Calculated properties

Zr2MgSi (P4/mmm), fixed MgZr2Ga cell by GGA-PBEsol => in-plane ρ0 × λ (⊥ c) 9.800 10⁻¹⁶ Ω m², c-axis resistivity–mean free path product 10.93 10⁻¹⁶ Ω m²